CsCN5O2 [Cc], lattice parameters set to RbCN5O2 values by HSE → average nearest-neighbour interatomic distance 1.482 Å, ⟨d⟩ from the Cs site to its 8 NNs 3.164 Å
K3Na3ScCl8 [R-3m] by r²SCAN+rVV10 shifted to the HSE06 gap → calculated absorption edge offset above Eg 0.09 eV, optical absorption edge at 10 μm⁻¹ (direct transitions only) 7.01 eV, direct-transition absorption coefficient α(589 nm) 0.17 per μm, ideal solar cell efficiency for a 0.5 μm thick absorber with direct absorption only 7.8 %
CaCuAuGa2 [I-4m2] by r²SCAN → Fermi-level DOS projected onto Ca 3d orbitals (per eV per Ca atom) 0.42, Fermi-level DOS projected onto Cu 3d orbitals (per eV per Cu atom) 0.13, Fermi-level DOS projected onto Au 5d orbitals (per eV per Au atom) 0.12, Fermi-level DOS projected onto Ga 4s orbitals (per eV per Ga atom) 0.059, Fermi-level DOS projected onto Ga 4p orbitals (per eV per Ga atom) 0.54
Na5Li3Cl8 [R-3m] by r²SCAN → E above hull 17 meV atom⁻¹, E_coh 3.35 eV per atom, density ρ 2.17 g/cm^3
Co2P-type MnFeP by r²SCAN → ΔEf -0.50 eV per atom
HgBiAs [R3m] by r²SCAN+rVV10 → single-crystal elastic constant C11 51.9 GPa, single-crystal elastic constant C12 24.7 GPa, single-crystal elastic constant C13 12.2 GPa, single-crystal elastic constant C33 18.9 GPa, single-crystal elastic constant C44 9.1 GPa, single-crystal elastic constant C14 3.4 GPa
BaAg2SbSe4 [I222] by r²SCAN+rVV10 → magnetization M 0.00 μ_B/atom
SrScO(AsO4) [C2/c] by r²SCAN → Fröhlich α (electrons) 2.49, polaron binding energy E_pol (electron) 155 meV, electron effective mass including polaronic renormalisation 0.85 m₀, average ħω_LO 60 meV
Sr2PdAuAs2 [P-6m2] by r²SCAN → mean Bader effective charge QB of Sr 1.46 e, mean Bader effective charge QB of Pd -0.62 e, mean Bader effective charge QB of Au -0.69 e, mean Bader effective charge QB of As -0.80 e
Hf2TaNbGe2 [Immm] by r²SCAN → single-crystal elastic constant C44 82.4 GPa, single-crystal elastic constant C55 84.1 GPa, single-crystal elastic constant C66 154 GPa
Ti2GaN MAX phase by MS2 → compression modulus 174 GPa; vs experiment: bulk modulus 189 GPa (hexagonal, fit to compression data up to about 50 GPa)
EuNi4B [P6/mmm] by r²SCAN → N(EF) 0.97 per eV per atom
NaNO [P21/c], C substitutional on O, Wyckoff position 4e at (0.27, 0.55, 0.18) by HSE → trap level Et − Ev (+2/+1) 0.57 eV, trap depth Ec − Et (+2/+1) 4.33 eV, trap level Et − Ev (+1/0) 1.48 eV, trap depth Ec − Et (+1/0) 3.41 eV, trap level Et − Ev (0/−1) 3.99 eV, trap depth Ec − Et (0/−1) 0.91 eV
Ti3Nb3Sn2 [R32] by r²SCAN → ωp 3.05 eV, RMS Fermi velocity 2.31 ×10⁵ m/s, ρλ 13.2 ×10⁻¹⁶ Ω m², lowest Drude plasma frequency 3.00 eV, largest intraband plasma frequency 3.16 eV, resistivity × MFP along the best axis 12.1 ×10⁻¹⁶ Ω m²
Ba2SrSO6 [Fm-3m], 4.5 GPa by r²SCAN → mean atomic volume 13.3 Å³/atom
matlockite-type barium chlorofluoride by r²SCAN → E above hull 0.0 meV atom⁻¹, E_coh 5.04 eV per atom, density ρ 4.53 g/cm^3; vs experiment: density 4.51 g/cm³ (tetragonal, 291 K)
Si6GeCSn4 [C2] by HISS (remark: doubtful) → calculated band gap Eg 0.42 eV
interface of GaAs with Al0.125Ga0.875As0.8125P0.1875 on a (001) GaAs substrate by HSE06 + spin-orbit coupling → conduction band offset Ec(Al0.125Ga0.875As0.8125P0.1875) − Ec(GaAs) 0.161 eV, valence band offset Ev(GaAs) − Ev(Al0.125Ga0.875As0.8125P0.1875) 0.131 eV, calculated bandgap of GaAs 1.30 eV, calculated bandgap of Al0.125Ga0.875As0.8125P0.1875 1.60 eV
YFeCoP2 [I-4m2] by r²SCAN → compression modulus 136 GPa
Ga3AlNSb3 [Pm] by r²SCAN+D4 → density of states within about 0.4 eV of the Fermi energy 0.141 states/eV per atom
La2Rh2Ag [P2/m], -1.2% biaxial strain in the (001) plane by GGA-PBEsol (remark: doubtful: it relaxed to a cell whose proportions differ from the given one's by over 8%; without LO-TO splitting) → highest optical phonon frequency at Γ 167 cm-1
LaYAg3 [Cmcm] by r²SCAN → unscreened free-carrier plasma energy ħω_p 3.49 eV, unscreened plasma energy (minimum over polarisation directions) 2.98 eV, energy of the lowest-lying plasmon 10.56 eV, −ε1/ε2 at 633 nm 0.73, absorptance averaged over the solar spectrum in the opaque limit 34 %, luminous transmittance T_lum for a 10 nm thin film 41 %
film of Ca3GeO(121) (Imma) on GaAs(110) (F-43m) by r²SCAN+rVV10 → interfacial work of separation 1.12 J m-2, closest atomic contact across the interface 2.51 Å, interface dipole Δ -1.98 eV
BaAu2SiS4 [I222] by r²SCAN → magnetization M 0.00 μ_B/atom
Fe2VBr8 [C2/m] by r²SCAN+U+rVV10 shifted to the HSE06 gap → refractive index along the b axis at 589 nm 2.03, refractive index n at 33° from [100] (λ = 589 nm) 2.46, refractive index at 589 nm at 32° to the c axis 2.78
Zr2Mn3Be14 [R-3m], double counting: fixed, kelvin: 600 by PBEsol+DMFT at 600 K with a fixed double counting → magnetic-ion contribution to the states at the poorer edge of the DMFT gap (0 if there is no gap or a wide band sets it) 0.00 %, DMFT average long-lived local moment per Mn atom 0.90 Bohr magnetons
CsPu(PO4)2 [P-3] by r²SCAN+U → valence band edge splitting ΔEv between spin channels 0.21 eV, spin splitting between the conduction band edges 0.56 eV
Pb3ZrTi2O9 [Cm] by r²SCAN → static εr 108.0
Ga [R-3m] by GGA-PBEsol → density of states within about 0.2 eV of the Fermi energy 0.423 states/eV per atom, c11 61.54 GPa, c12 60.54 GPa, c13 53.54 GPa, c33 73.11 GPa, c44 -0.18 GPa
Sr2MnHfS5 [Cmc21], 600 K by r²SCAN → κL,a 1.3 W/mK, κph ∥ b 0.62 W/mK, lattice thermal conductivity κl in the c direction 0.54 W/mK
LaSb3Te6 [P21/m], self-localized hole by r²SCAN+rVV10 (remark: no self-trapped carrier was found) → self-trapping energy EST 0.00 eV
V5RuSi2 [P-4m2] by r²SCAN → mean atomic volume 12.7 Å³/atom